DFT-r2SCAN gives orthorhombic Gd₂Ru₃Ge₅ in Ibam, No. 72 a maximum local magnetic moment of 7.06 μ_B, a net magnetization of 0.00 T, an unsigned degree of spin polarisation at EF of 0.0 % and an E(lowest non-FM order) − E(FM) of -8 meV per magnetic atom. r2SCAN+U predicts that trigonal Ba₃Fe₂TeO₉ in P-3m1, No. 164 has a maximum local magnetic moment of 3.84 μ_B, a net magnetization of 0.00 T and an E(lowest non-FM order) − E(FM) of -242.4 meV per magnetic atom. DFT-PBEsol gives CoScN in P4/mmm a maximum local magnetic moment of 1.04 μ_B, a net magnetization of 0.36 T, an unsigned degree of spin polarisation at EF of 36 % and an E(lowest non-FM order) − E(FM) of 28 meV per magnetic atom. DFT-r2SCAN predicts that tetragonal RaNd₂FeO₅ in I4/mcm, No. 140 (remark: 4f moments left out; the magnetic order is undecided) has a maximum local magnetic moment of 3.19 μ_B, a net magnetization of 0.34 T and an E(lowest non-FM order) − E(FM) of 0.0 meV per magnetic atom.